Task: estimate the DFT (r2SCAN) result for B2 RhZn.
Answer: cell volume V 26.60 Å³, number of atoms in the cell 2 and volume per atom 13.30 Å³

Task: estimate the PET-OMAD-S (machine-learned potential) result for CsScF4 (space group I-4m2).
Answer: cell volume V (12 atoms) 244.2 Å³ and volume per atom 20.35 Å³

Q: What does r2SCAN+U give for rhombohedral copper aluminum tantalum oxide Cu6AlTa7O22 (space group No. 148)?
A: The cell volume V (hexagonal axes) is 1231 Å³ and the number of atoms in the cell is 108.

Q: What does PBEsol+D3(BJ) give for tetragonal SrMg6InGa intermetallic (space group No. 99)?
A: The cell volume V (9 atoms) is 207.7 Å³ and the volume per atom is 23.08 Å³.

Q: What does PET-OMAD-S (machine-learned potential) give for TiMo (space group Fd-3m)?
A: The cell volume V is 246.1 Å³ and the number of formula units Z is 8.

Task: estimate the AM05 result for cubic lead tin sulfide Pb7SnS8 (space group No. 225).
Answer: cell volume V 1643 Å³ and number of formula units Z 4

Q: What does r2SCAN+rVV10 give for monoclinic TlAgZrTeSeS (space group No. 11)?
A: The cell volume V is 306.2 Å³ and the number of formula units Z is 2.

Task: estimate the r2SCAN+rVV10 result for trigonal SbTeAt (space group No. 156).
Answer: cell volume V (Z = 1) 112.2 Å³

Task: estimate the r2SCAN+rVV10 result for Na2InSn (space group P-3m1).
Answer: cell volume V 215.1 Å³ and number of formula units Z 2

Q: What does SevenNet-0 (machine-learned potential) give for A15 V3Sb (space group No. 223)?
A: The cell volume V is 119.7 Å³ and the number of atoms in the cell is 8.

Q: What does SevenNet-l3i5 (machine-learned potential) give for cubic cupric oxide (CuO) (space group No. 216)?
A: The cell volume V (Z = 4) is 93.45 Å³ and the volume per atom is 11.68 Å³.

Task: estimate the DFT (r2SCAN) result for rhombohedral Sc6TeS12 (space group No. 148).
Answer: cell volume V (hexagonal axes, 57 atoms) 1190 Å³